Calculated properties

Ru₂BiO₆ (ruthenium bismuth oxide) (P-31m), +3% biaxial strain in the (0001) plane, other dimensions held | PBEsol+DMFT | Sommerfeld coefficient γ: 73.755 mJ/(mol K²)
Ir6Be5Si (Immm) | r²SCAN | E_above_hull: 0.0 meV/atom | energy of cohesion: 6.21 eV atom⁻¹ | electronic DOS g(E_F): 0.42 per eV per atom | band-structure Sommerfeld coefficient γ_band: 11.8 mJ/(mol K²) | ρ_calc: 15.24 g/cm3 | ΔE_f with SOC: -0.657 eV atom⁻¹
BaTa₃NbO₆ (barium tantalum niobium oxide) (Pmmm) | PBEsol+DMFT | Sommerfeld coefficient γ: 6.16 mJ/(mol K²)
C₆H₄CuN₅ (P-1) | r2SCAN+rVV10 | vibrational entropy at 50 K: 18 J/(mol K) | vibrational entropy at 100 K: 51 J/(mol K) | vibrational entropy at 200 K: 117 J/(mol K) | vibrational entropy at 298 K: 171 J/(mol K) | vibrational entropy at 600 K: 322 J/(mol K) | vibrational entropy at 1000 K: 474 J/(mol K)